DFT results

| Formula | Symmetry | Theory | Formation energy [eV per atom] |
|---|---|---|---|
| Mg3Al2O6 | R3m | DFT (r2SCAN) | -3.05 |